Computed values

Formula & Space group & Case & Functional & Surface ionization potential [eV] \\
\hline
CoC$_{4}$N$_{2}$H$_{4}$Cl$_{2}$ & Cmmm, no. 65 & (021) facet, terminated by 2 H, with C$_{2}$Cl beneath, from the bulk band edges & HSE06 & 7.05 \\